Computed values

Task: estimate the vdW-DF3-opt1 result for Hf3Se2Te4 (P-3m1).
Answer: volume of the conventional unit cell 248.0 Å³ and number of atoms in the cell 9